U3ScSb5 [P63/mcm] / r2SCAN+rVV10 / absorption cross section per particle volume (C$_{abs}$/V) for a small sphere immersed in water, 400 to 700 nm: 13 μm²/μm³ / absorption cross section per particle volume (C$_{abs}$/V) for a small sphere immersed in water, 700 to 1350 nm: 4.4 μm²/μm³
Ti$_5$Nb$_5$P$_6$ [Amm2, No. 38] / r2SCAN / absorption cross section per particle volume (C$_{abs}$/V) for a small sphere immersed in water, 400 to 700 nm: 12 μm²/μm³ / absorption cross section per particle volume (C$_{abs}$/V) for a small sphere immersed in water, 700 to 1350 nm: 3.9 μm²/μm³